Ti3Zn2Al [P4/mmm] by r²SCAN+SOC -> average DOS within approximately ±0.2 eV of the Fermi level 0.918 states/eV per atom
CdLi5 [P-62m] by r2SCAN -> average DOS within approximately ±0.2 eV of the Fermi level 0.390 states/eV per atom